{"compound": "ZrZn12", "space_group": "I4/mmm, tetragonal", "method": "r²SCAN", "interband ε2 (0.5 eV)": 53, "interband ε2 (0.75 eV)": 40, "interband ε2 (1 eV)": 31, "interband ε2 (1.25 eV)": 27, "interband ε2 (1.5 eV)": 26, "interband ε2 (2 eV)": 27}
{"compound": "Pd12Sn3Te", "space_group": "P4/mmm", "system": "119Sn Mössbauer spectrum", "method": "r²SCAN", "mean isomer shift against CaSnO3 or SnO2 [mm/s]": 1.68}
{"compound": "PtAu2Cu", "space_group": "Cmmm", "method": "r²SCAN", "electron-phonon coupling constant λ": 0.146, "electrons' mean free path at 300 K [nm]": 30.97}
{"compound": "gold(110) surface", "system": "terminated by a half-occupied layer of Au, with Au beneath", "method": "r²SCAN", "surface energy [J/m2]": 1.0, "lab value": "Au (Fm-3m): mean surface energy 1.4 J/m² (solid-vapor)"}
{"compound": "RhRuTe4", "space_group": "P21/c, monoclinic", "system": "99Ru Mössbauer spectrum", "method": "r²SCAN", "isomer shift against Ru metal (Ru) [mm/s]": -0.60, "quadrupole coupling (Ru) [mm/s]": -0.39, "field gradient Vzz (Ru) [×10²¹ V/m²]": -5.06, "field gradient's asymmetry (Ru)": 0.23}
{"compound": "C13H15CuN3O6S", "space_group": "P-1, triclinic", "method": "r²SCAN+rVV10", "nearest neighbours (Cu–O) [Å]": 1.94}
{"compound": "VRuAs", "space_group": "F-43m, cubic", "method": "r²SCAN", "gap slope with pressure [meV/GPa]": -5.0, "computed gap slope with log volume [eV]": 0.99, "computed least direct gap slope with log volume [eV]": -0.96, "hydrostatic bulk modulus [GPa]": 198}
{"compound": "Ca2BiSbO6", "space_group": "R-3", "system": "Sn substituting for Sb, 1 in 4", "method": "optB88-vdW", "computed widest gap near the Fermi level [eV]": 2.345, "computed gap between filled and empty levels [eV]": 0.000}
{"compound": "RbY(SeO3)Cl2", "space_group": "P-1", "system": "holes", "method": "r²SCAN with spin–orbit coupling", "remark": "The holes are so heavy that they may hop rather than move in bands, which the calculation assumes", "Seebeck coefficient at 300 K (doping 1e+18 per cm³) [μV/K]": 720, "Seebeck coefficient at 300 K (doping 1e+19 per cm³) [μV/K]": 521, "Seebeck coefficient at 300 K (doping 1e+20 per cm³) [μV/K]": 324, "Seebeck coefficient at 300 K (doping 1e+21 per cm³) [μV/K]": 136}
{"compound": "Si26.8Mg12.6O49.7N10.9 glass", "method": "r²SCAN", "remark": "a learned potential made the glass", "formation energy [eV/atom]": -2.539}
{"compound": "rhombohedral lanthanum aluminum oxide", "system": "strontium replacing lanthanum complexed with strontium replacing lanthanum (SrLa–SrLa)", "method": "HSE06", "binding energy (positive if they attract) (Sr_La(0) + Sr_La(0) → Sr_La–Sr_La(0)) [eV]": 0.29}
{"compound": "CaGe/ZnO(10-10)", "method": "r²SCAN with HSE06 band edges", "remark": "this method failed its lab check", "electron barrier [eV]": -0.26, "hole barrier [eV]": 2.76}
{"compound": "Bi4(BO3)4(O2)", "space_group": "P-1, triclinic", "method": "r²SCAN", "formation energy [eV/atom]": -1.7}
{"compound": "Ag2FeSiS4", "space_group": "Fmm2, orthorhombic", "method": "PBEsol+DMFT", "largest lasting moment of a d shell in the paramagnet [μB]": 3.726, "largest instantaneous moment of a d shell [μB]": 3.773}
{"compound": "Fe6O5F7", "space_group": "C2, monoclinic", "method": "r²SCAN+U", "mean Bader basin volume (Fe) [Å³]": 8.1, "mean Bader basin volume (O) [Å³]": 13.4, "mean Bader basin volume (F) [Å³]": 12.3}
{"compound": "VNbO4(010) surface", "space_group": "Pbcn, orthorhombic", "system": "17.2 Å thick film", "method": "GGA-PBEsol", "density of states within about 0.2 eV of the Fermi level [states/eV per atom]": 0.466, "spin polarisation near the Fermi level [%]": 96.66, "largest spin moment on one atom [μB]": 1.378}
{"compound": "Mg7In2Ga", "space_group": "P3m1, trigonal", "method": "r²SCAN", "elastic constant (C11) [GPa]": 68.0, "elastic constant (C12) [GPa]": 40.3, "elastic constant (C13) [GPa]": 19.8, "elastic constant (C33) [GPa]": 90.8, "elastic constant (C44) [GPa]": 22.0, "elastic constant (C14) [GPa]": 9.7}
{"compound": "CdZn3O4", "space_group": "R3m, rhombohedral", "system": "(11-20) in-plane biaxial strain of -0.8%", "method": "GGA-PBEsol", "energy relative to the unstrained cell [meV/atom]": 0.945, "mean in-plane stress, positive in tension [GPa]": -1.472}
{"compound": "In4BN4Sb", "space_group": "R3m, rhombohedral", "system": "under an applied pressure of 3 GPa", "method": "optPBE-vdW", "remark": "doubtful", "density of states within about 0.2 eV of the Fermi level [states/eV per atom]": 0.131}
{"compound": "Ca2PdCuSb2", "space_group": "P-6m2, hexagonal", "method": "r²SCAN", "colour CIELAB (L*)": 70, "colour CIELAB (a*)": 2, "colour CIELAB (b*)": -2, "colour CIELAB (C*)": 2}
{"compound": "Ge(111)/CaMg2N2(0001) junction", "method": "r²SCAN+rVV10 with HSE06 band edges", "valence offset (film less substrate) [eV]": 1.13, "conduction offset (film less substrate) [eV]": -1.51}
{"compound": "1:2 ordered perovskite barium magnesium tantalate", "system": "magnesium antisite on the barium site (MgBa), crystallographic site 1a located at 0, 0, 0", "method": "r²SCAN with HSE06 band edges", "emission width at 300 K (electron capture at charge +1) [eV]": 0.69}
{"compound": "CdCu2I4", "space_group": "I-42m", "method": "GGA-PBEsol", "remark": "doubtful", "static dielectric constant": 8}
{"compound": "AgSe2O5", "space_group": "C2/c, monoclinic", "method": "rVV10", "bulk modulus [GPa]": 26}